DFT results

Compound & Symmetry & Method & Result \\
\hline
BaAgScSe$_{3}$ & Cmcm, #63 & r2SCAN+rVV10 & EFG V$_{zz}$ (Sc) 1.38 ×10²¹ V/m²; EFG asymmetry (Sc) 0.11; absolute value of the nuclear quadrupole coupling constant of scandium 7.35 MHz; highest pure quadrupole resonance frequency of scandium 1.57 MHz \\
Sc$_{3}$IrAl$_{3}$Si$_{2}$ & P$\bar{6}$2m, #189 & DFT (r2SCAN) & EFG V$_{zz}$ (Sc) 1.54 ×10²¹ V/m²; EFG asymmetry (Sc) 0.85; absolute value of the nuclear quadrupole coupling constant of scandium 8.19 MHz; highest pure quadrupole resonance frequency of scandium 1.62 MHz; EFG V$_{zz}$ (Al) -2.50 ×10²¹ V/m²; EFG asymmetry (Al) 0.65 \\
SrFePdAl$_{5}$ & Imm2, #44 & DFT (r2SCAN) & EFG V$_{zz}$ (Pd) -0.68 ×10²¹ V/m²; EFG asymmetry (Pd) 0.08; absolute value of the nuclear quadrupole coupling constant of palladium 10.8 MHz; highest pure quadrupole resonance frequency of palladium 3.25 MHz \\
SrHfF6 & P21/c & DFT (r2SCAN) & EFG V$_{zz}$ (Sr) 8.55 ×10²¹ V/m²; EFG asymmetry (Sr) 0.36; absolute value of the nuclear quadrupole coupling constant of strontium 63.1 MHz; highest pure quadrupole resonance frequency of strontium 10.4 MHz; EFG V$_{zz}$ (Hf) 17.4 ×10²¹ V/m²; EFG asymmetry (Hf) 0.48 \\
SrRhCuAs$_{2}$ & I$\bar{4}$m2, #119 & DFT (r2SCAN) & EFG V$_{zz}$ (Sr) -0.94 ×10²¹ V/m²; EFG asymmetry (Sr) 0.00; absolute value of the nuclear quadrupole coupling constant of strontium 6.94 MHz; highest pure quadrupole resonance frequency of strontium 1.16 MHz; EFG V$_{zz}$ (Rh) 4.68 ×10²¹ V/m²; EFG asymmetry (Rh) 0.00 \\
In1 Pt4 Tb1 & F$\bar{4}$3m, cubic & DFT (r2SCAN) & EFG V$_{zz}$ (Tb) 0.00 ×10²¹ V/m²; EFG V$_{zz}$ (In) 0.00 ×10²¹ V/m² \\
SmScGe & I4/mmm, #139 & DFT (r2SCAN) & EFG V$_{zz}$ (Sc) -1.17 ×10²¹ V/m²; EFG asymmetry (Sc) 0.69; absolute value of the nuclear quadrupole coupling constant of scandium 6.25 MHz; highest pure quadrupole resonance frequency of scandium 1.27 MHz; EFG V$_{zz}$ (Ge) -0.87 ×10²¹ V/m²; EFG asymmetry (Ge) 0.00 \\
PdAu$_{2}$Zn$_{3}$ & P4/mmm, #123 & DFT (r2SCAN) & EFG V$_{zz}$ (Pd) 2.28 ×10²¹ V/m²; EFG asymmetry (Pd) 0.00; absolute value of the nuclear quadrupole coupling constant of palladium 36.4 MHz; highest pure quadrupole resonance frequency of palladium 10.9 MHz \\
zinc tetraborate & Cmcm, #63 & DFT (r2SCAN) & EFG V$_{zz}$ (Zn) 3.79 ×10²¹ V/m²; EFG asymmetry (Zn) 0.18; absolute value of the nuclear quadrupole coupling constant of zinc 11.2 MHz; highest pure quadrupole resonance frequency of zinc 3.33 MHz \\
C$_{14}$H$_{22}$Cd$_{2}$N$_{6}$O$_{12}$ & P$\bar{1}$, #2 & r2SCAN+rVV10 & EFG V$_{zz}$ (Cd) -11.6 ×10²¹ V/m²; EFG asymmetry (Cd) 0.49 \\
La$_{3}$Ga$_{3}$Al$_{2}$ & Cmcm, #63 & DFT (r2SCAN) & EFG V$_{zz}$ (Al) 0.62 ×10²¹ V/m²; EFG asymmetry (Al) 0.20; absolute value of the nuclear quadrupole coupling constant of aluminum 2.18 MHz; highest pure quadrupole resonance frequency of aluminum 0.650 MHz \\
ScHfPd$_{2}$ & P4/mmm, #123 & DFT (r2SCAN) & EFG V$_{zz}$ (Sc) 1.00 ×10²¹ V/m²; EFG asymmetry (Sc) 0.00; absolute value of the nuclear quadrupole coupling constant of scandium 5.30 MHz; highest pure quadrupole resonance frequency of scandium 1.14 MHz; EFG V$_{zz}$ (Hf) -3.81 ×10²¹ V/m²; EFG asymmetry (Hf) 0.00 \\
Ca$_{2}$Pt$_{7}$AlSi$_{3}$ & I$\bar{4}$m2, #119 & DFT (r2SCAN) & EFG V$_{zz}$ (Ca) -0.74 ×10²¹ V/m²; EFG asymmetry (Ca) 0.99; absolute value of the nuclear quadrupole coupling constant of calcium 0.729 MHz; highest pure quadrupole resonance frequency of calcium 0.140 MHz; EFG V$_{zz}$ (Al) 0.16 ×10²¹ V/m²; EFG asymmetry (Al) 0.00 \\
Mg$_{2}$HgZn$_{2}$Se$_{5}$ & I$\bar{4}$m2, #119 & r2SCAN+rVV10 & EFG V$_{zz}$ (Mg) -0.21 ×10²¹ V/m²; EFG asymmetry (Mg) 0.85; absolute value of the nuclear quadrupole coupling constant of magnesium 1.00 MHz; highest pure quadrupole resonance frequency of magnesium 0.272 MHz; EFG V$_{zz}$ (Zn) 1.32 ×10²¹ V/m²; EFG asymmetry (Zn) 0.26 \\
Rb$_{2}$InSnBr$_{5}$ & Cmc2$_{1}$, #36 & r2SCAN+rVV10 & EFG V$_{zz}$ (In) 2.46 ×10²¹ V/m²; EFG asymmetry (In) 0.89; absolute value of the nuclear quadrupole coupling constant of indium 45.9 MHz; highest pure quadrupole resonance frequency of indium 7.14 MHz; EFG V$_{zz}$ (Sn) -3.03 ×10²¹ V/m²; EFG asymmetry (Sn) 0.90 \\
Sr$_{2}$Au$_{6}$Al & Fm$\bar{3}$m, #225 & DFT (r2SCAN) & EFG V$_{zz}$ (Sr) 0.00 ×10²¹ V/m²; EFG V$_{zz}$ (Al) 0.00 ×10²¹ V/m² \\
CrMoSe$_{4}$ & P$\bar{6}$m2, #187 & r2SCAN+rVV10 & EFG V$_{zz}$ (Cr) -4.26 ×10²¹ V/m²; EFG asymmetry (Cr) 0.71; absolute value of the nuclear quadrupole coupling constant of chromium 15.4 MHz; highest pure quadrupole resonance frequency of chromium 8.34 MHz; EFG V$_{zz}$ (Mo) -7.01 ×10²¹ V/m²; EFG asymmetry (Mo) 0.07 \\
K$_{2}$FeSe$_{2}$ & Ibam, #72 & r2SCAN+rVV10 & EFG V$_{zz}$ (Se) -5.62 ×10²¹ V/m²; EFG asymmetry (Se) 0.13 \\
Tl3I2Br & Immm & r2SCAN+rVV10 & EFG V$_{zz}$ (I) 1.09 ×10²¹ V/m²; EFG asymmetry (I) 0.46; absolute value of the nuclear quadrupole coupling constant of iodine 18.2 MHz; highest pure quadrupole resonance frequency of iodine 5.26 MHz; EFG V$_{zz}$ (Br) -1.44 ×10²¹ V/m²; EFG asymmetry (Br) 0.91 \\
SiSeS & C2/m & r2SCAN+rVV10 & EFG V$_{zz}$ (Si) 0.32 ×10²¹ V/m²; EFG asymmetry (Si) 0.92; EFG V$_{zz}$ (Se) -32.1 ×10²¹ V/m²; EFG asymmetry (Se) 0.46; EFG V$_{zz}$ (S) -12.6 ×10²¹ V/m²; EFG asymmetry (S) 0.64 \\
YMgIn & P63/mmc & DFT (r2SCAN) & EFG V$_{zz}$ (Y) -3.50 ×10²¹ V/m²; EFG asymmetry (Y) 0.00; EFG V$_{zz}$ (Mg) 0.04 ×10²¹ V/m²; EFG asymmetry (Mg) 0.00; absolute value of the nuclear quadrupole coupling constant of magnesium 0.193 MHz; highest pure quadrupole resonance frequency of magnesium 0.058 MHz \\
K$_{3}$SnBr$_{6}$ & R$\bar{3}$, #148 & r2SCAN+rVV10 & EFG V$_{zz}$ (K) 1.68 ×10²¹ V/m²; EFG asymmetry (K) 0.87; absolute value of the nuclear quadrupole coupling constant of potassium 2.45 MHz; highest pure quadrupole resonance frequency of potassium 1.37 MHz \\
NiIr$_{2}$O$_{6}$ & P4$_{2}$/mnm, #136 & r2SCAN+U & EFG V$_{zz}$ (Ni) 0.58 ×10²¹ V/m²; absolute value of the nuclear quadrupole coupling constant of nickel 2.29 MHz; highest pure quadrupole resonance frequency of nickel 1.16 MHz \\
Ag$_{2}$CuPuCl$_{8}$ & P$\bar{1}$, #2 & r2SCAN+U+rVV10 & EFG V$_{zz}$ (Ag) -3.16 ×10²¹ V/m²; EFG asymmetry (Ag) 0.81; EFG V$_{zz}$ (Cu) -12.4 ×10²¹ V/m²; EFG asymmetry (Cu) 0.33; absolute value of the nuclear quadrupole coupling constant of copper 66.2 MHz; highest pure quadrupole resonance frequency of copper 33.7 MHz \\